Crystal & Symmetry & Case & Theory & Result \\
\hline
ilmenite-type ZnMnO$_3$ & - & - & PBEsol+DMFT & maximum dynamically screened moment of a d shell in the paramagnetic state 2.949 Bohr magnetons; largest instantaneous d-shell magnetic moment 3.145 Bohr magnetons \\
(100)-oriented Ni1 Se4 Y5 surface & I4/m, #87 & 8.9 Å thick & PBEsol+DMFT & maximum dynamically screened moment of a d shell in the paramagnetic state 0.047 Bohr magnetons; largest instantaneous d-shell magnetic moment 1.007 Bohr magnetons; effective mass enhancement 1.022 \\
Hf2 Nb1 S5 Te1 & P3m1, #156 & - & PBEsol+DMFT & maximum dynamically screened moment of a d shell in the paramagnetic state 0.278 Bohr magnetons; largest instantaneous d-shell magnetic moment 1.698 Bohr magnetons; effective mass enhancement 1.164 \\
TaWIr3Co3 & Amm2 & at 10 GPa & PBEsol+DMFT & maximum dynamically screened moment of a d shell in the paramagnetic state 0.268 Bohr magnetons; largest instantaneous d-shell magnetic moment 1.475 Bohr magnetons; effective mass enhancement 1.416 \\